First-principles data

PbSSnTe in Pmmn; PET-MAD-S 1.6 (machine-learned potential); cell volume (Z = 2) 238.2 Å³
Br6K2Sn in I4/m; LAK; unit cell volume (18 atoms) 589.6 Å³
AuCu3-type Ga3Lu; rev-vdW-DF2; volume of the unit cell 73.10 Å³; number of formula units Z 1
Bi3GeSbTe7 in P3m1; rVV10; cell volume V 412.1 Å³; number of formula units Z 1; volume per atom 34.34 Å³
W in Im-3m; CHGNet 0.3.0 (machine-learned potential); unit cell volume (2 atoms) 32.32 Å³
Al3Co2Rh in P-3m1; PET-OMAD-S (machine-learned potential); unit-cell volume (6 atoms) 71.54 Å³; volume per atom 11.92 Å³
AlMo5Ni6 in Immm; r²SCAN; cell volume V (Z = 2) 307.4 Å³; volume per atom 12.81 Å³
CaGe2HfMg in Cmmm; PBEsol; unit cell volume 406.0 Å³; number of atoms in the cell 20
C3NH5Br in P-1; rVV10; unit cell volume (Z = 2) 213.7 Å³
In4NP3 in P-43m; PET-MAD-S 1.6 (machine-learned potential); unit cell volume 182.3 Å³; number of atoms in the cell 8
GeSi2 in Cm; PBEsol; conventional cell volume (Z = 8) 500.5 Å³
IrNiPd2Si4 in Pm; vdW-DF3-opt1; conventional cell volume (Z = 1) 112.1 Å³
Mo3Ti2 in I4/mmm; r²SCAN; unit cell volume (10 atoms) 157.1 Å³; volume per atom 15.71 Å³
CN3Nb2Ti2 in I4/mmm; PBEsol; volume of the conventional unit cell (Z = 2) 161.4 Å³
LiWH4 in I41/amd; r²SCAN; unit cell volume (24 atoms) 162.2 Å³; volume per atom 6.760 Å³
Al4AsSb3 in Pmm2; PET-OMat-S (machine-learned potential); unit cell volume 227.4 Å³; number of formula units Z 1
N3Na in P4/mmm; SevenNet-l3i5+D3(BJ) (machine-learned potential); unit cell volume 53.46 Å³; number of formula units Z 1
Hf2I6O3Th in Cm; HSE06+D3(BJ); unit cell volume (24 atoms) 581.8 Å³
Pt3Se5Te3Zr in P3m1; r2SCAN+rVV10; unit cell volume (Z = 1) 283.3 Å³
tetragonal perovskite O3SrZr; r²SCAN; unit cell volume 278.4 Å³; number of formula units Z 4
CaSSeSr in R3m; PBEsol; cell volume (hexagonal axes, 12 atoms) 310.2 Å³
ScPt2Ni in P4/mmm; LDA; unit cell volume (4 atoms) 56.58 Å³; volume per atom 14.14 Å³
BiSeTe in C2/m; r2SCAN+rVV10; unit-cell volume (Z = 4) 372.6 Å³
CuTa2 in I4/mmm; r²SCAN; cell volume V (6 atoms) 95.64 Å³